Simulation summary

Ag$_{5}$SbS$_{4}$ (C2/m, no. 12); DFT (PBEsol) (remark: doubtful: it includes the strain energy of another functional's geometry); formation energy: -0.09 eV per atom
CsNa$_{2}$Bi (Pmmn, no. 59); vdW-DF3-opt2 (remark: doubtful: it includes the strain energy of another functional's geometry); formation energy: -0.42 eV per atom
BaC$_{2}$O$_{4}$·2H$_{2}$O (P2$_{1}$/c, no. 14); r2SCAN+rVV10; formation energy: -1.58 eV per atom
C$_{3}$H$_{6}$S$_{4}$ (P2$_{1}$/c, no. 14); r2SCAN+rVV10; formation energy: -0.04 eV per atom
AgCuHgSiS$_{4}$ (I$\bar{4}$, no. 82); DFT (PBEsol); formation energy: -0.40 eV per atom
Zr7In3N2 (Cmmm); DFT (r2SCAN); formation energy: -0.88 eV per atom
BaY3InSi2 (I4mm); DFT (r2SCAN); formation energy: -0.56 eV per atom
AsP5 (Cm); HSE06+D3(BJ); formation energy: 0.04 eV per atom